Calculated properties

Sc2CuC2 in C2/m; r2SCAN; unit cell volume (20 atoms) 275.7 Å³